Calculated properties

crystal & theory & remark & result \\
\hline
Zr$_3$Ga on amorphous SiO$_2$ & r²SCAN & a learned potential made the glass & gate electrode EWF 3.797 eV; work function of the separated electrode 3.458 eV; unrelaxed W$_{ad}$ 2.225 J/m² \\
CaSr on amorphous HfO$_2$ & r²SCAN & a learned potential made the glass; this method failed a lab check: effective work function on HfO₂ & gate electrode EWF 3.16 eV \\
Ru$_3$Pt on amorphous HfO$_2$ & r²SCAN & a learned potential made the glass; this method failed a lab check: effective work function on HfO₂ & gate electrode EWF 4.573 eV \\
AlZr on amorphous Al$_2$O$_3$ & r²SCAN & a learned potential made the glass; this method failed a lab check: effective work function on HfO₂ & gate electrode EWF 3.731 eV \\
Y on amorphous HfO$_2$ & r²SCAN & a learned potential made the glass; this method failed a lab check: effective work function on HfO₂ & gate electrode EWF 3.307 eV \\